Ag₃AsBr₆ (R-3) by DFT-r2SCAN => magnetic moment 0.00 μB per formula unit
Ni₅Cr(PO₄)₆ (R3) by r2SCAN+U => magnetic moment 0.00 μB per formula unit
Ba₅PdN (C2/c) by DFT-r2SCAN => magnetic moment 0.27 μB per formula unit
Cs₂RbTlBr₆ (Fm-3m) by HSEsol => magnetic moment 0.00 μB per formula unit
LiHf2ZrRu2Ir3Al2Si (P3m1) by DFT-r2SCAN => magnetic moment 0.00 μB per formula unit
Co₃Pd (P6₃/mmc) by HISS (remark: doubtful: the cells may be in different spin or electronic states, so their differences needn't come from the stated change) => magnetic moment 6.06 μB per formula unit
Zr2Mn5Sn3 (Pmn21) by DFT-r2SCAN => magnetic moment 0.00 μB per formula unit
BaMgCdBiSb (P3m1) by DFT-r2SCAN => magnetic moment 0.00 μB per formula unit
MnBr₂ (P-3m1) by LAK (remark: in its own antiferromagnetic order) => magnetic moment 0.00 μB per formula unit
Hf2TiCrN4 (P2/m) by DFT-PBE (remark: another spin order may be lower) => magnetic moment 1.02 μB per formula unit
Fe₃Co₂Pd (P4/mmm) by DFT-HSE06 (remark: another spin order may be lower) => magnetic moment 13.59 μB per formula unit
VCr (Pm-3m) by DFT-r2SCAN => magnetic moment 0.71 μB per formula unit
CrPb₃SeTe₃ (R3m) by r2SCAN+rVV10 (remark: another spin order may be lower) => magnetic moment 4.0 μB per formula unit
GaHf₂TaO₈ (Imm2) by DFT-r2SCAN => magnetic moment 0.00 μB per formula unit
Fe₅PdNi₆ (Immm) by DFT-PBEsol (remark: another spin order may be lower) => magnetic moment 17.38 μB per formula unit
Sr₂CoTeSe₅ (P2₁) by DFT-r2SCAN => magnetic moment 0.00 μB per formula unit
NiPt (P-6m2) by LAK => magnetic moment 1.26 μB per formula unit
Nb₃VO₈ (Immm) by DFT-PBEsol (remark: another spin order may be lower) => magnetic moment 2.82 μB per formula unit
RaCu3O4 (Cmmm) by r2SCAN+U => magnetic moment 0.00 μB per formula unit
PtTe₅ (P2₁/m) by DFT-r2SCAN => magnetic moment 0.00 μB per formula unit
Rb₂BrCl (R-3m) by r2SCAN+rVV10 => magnetic moment 0.00 μB per formula unit
Tl2PdBr2Cl2 (Cmmm) by r2SCAN+rVV10 => magnetic moment 0.00 μB per formula unit
RbRh₂P₂ (P4/mmm) by r2SCAN+rVV10 => magnetic moment 0.00 μB per formula unit
K₅FeO₄ (Pbca) by r2SCAN+U => magnetic moment 0.00 μB per formula unit